DFT (r2SCAN) run on grossite calcium dialuminate(100), outermost layer half a layer of CaO, subsurface AlO2 finished: computed surface electronic gap = 4.10 eV
DFT (r2SCAN) run on Sc6IrO12 (scandium iridium oxide) [#148], (10-11) surface plane, outermost layer 2 O, subsurface Sc finished: computed surface electronic gap = 0.95 eV
DFT (r2SCAN) run on barium manganese arsenide(101) [#139], outermost layer half a layer of Ba, subsurface Mn finished: computed surface electronic gap = 0.59 eV
DFT (r2SCAN) run on CaIr2O6 (calcium iridium oxide) [#162], (0001) surface plane, outermost layer half a layer of Ca, subsurface 3 O finished: computed surface electronic gap = 0.19 eV